Calculated properties

Compound  Space group  System  experimental value  Method  Result
La3PSe2  C2/m  -  -  r2SCAN+rVV10  band centre from the Fermi level (filled shells, Se 4p) -4.25 eV
C4H17N2O12P3Zn2  Pc  -  -  r2SCAN+rVV10  electron mass within layers 0.85 m_e; electron density of states mass 0.95 m_e; effective density of conduction states at 300 K 2.3e+19 per cm³; distance to the next conduction band 0.34 eV; hole mass 12 m_e; hole mass within layers 9.2 m_e
Li2In2GeSe6  Cc  -  band gap 2.3 eV  optB86b-vdW  computed least direct gap 1.13 eV
AgMg2InTe4  I-42m  electron carriers  -  HSE06 + SOC  Seebeck coefficient at 300 K (doping 1e+18 per cm³) -262 μV/K; Seebeck coefficient at 300 K (doping 1e+19 per cm³) -100 μV/K; Seebeck coefficient at 300 K (doping 1e+20 per cm³) -57 μV/K